Computed values

r2SCAN+rVV10 run on AgZn3ScSe5 (R3m) finished: magnetic moment = 0.00 μB per formula unit
r2SCAN meta-GGA run on cubic MoC (Pm-3m, no. 221) finished: net magnetic moment = 0.00 μB per formula unit
r2SCAN+rVV10 run on MgTe5 (C2) finished: magnetic moment = 0.00 μB/formula unit
r2SCAN meta-GGA run on fluorite-type LuH2 finished: magnetic moment = 0.00 μB per formula unit
r2SCAN meta-GGA run on rhombohedral SnRh3CsS2 (R-3m, no. 166) finished: magnetic moment = 0.00 μB/formula unit
r2SCAN meta-GGA run on hexagonal CuNi5 (P-6m2, no. 187) (remark: other calculations of this phase find no net moment) finished: total magnetic moment = 3.42 μB per formula unit
PBE+U run on triclinic V5K2O10 (P1, no. 1) (remark: another spin order may be lower) finished: net magnetic moment = 1.00 μB/formula unit
r2SCAN+rVV10 run on monoclinic ZrCu2Tl2Te4 (C2/m, no. 12) finished: net moment = 0.00 μB/formula unit